Simulation summary

Task: estimate the DFT (r2SCAN) result for a (111) slab of Ta₃Ga₂ (P4/mbm).
Answer: surface energy 2.57 J/m²

Task: estimate the r²SCAN+rVV10 result for La₄BiTe₃ (I4/mmm).
Answer: colour CIELAB (L*) 55, colour CIELAB (a*) 3, colour CIELAB (b*) -6 and colour CIELAB (C*) 6

Task: estimate the r²SCAN with HSE06 band edges result for Sc on In's site in Cu2ScInO4 (P-3m1) (in the growth that favours it most).
Answer: formation energy with Fermi level at valence band top (charge 0) 0.12 eV

Task: estimate the DFT (r2SCAN) result for BaAg₂O₄ (I4₁/a).
Answer: field gradient Vzz (O) -13.6 ×10²¹ V/m², field gradient's asymmetry (O) 0.78, quadrupole coupling size (O) 8.44 MHz and highest NQR line (O) 2.31 MHz